formula; symmetry; method; phonon energy below which half of the resistivity at 77 K lies [meV]
tetragonal YNi2Ge2; #139; r²SCAN; 9.7
tetragonal Zr3As; #86; PBEsol; 14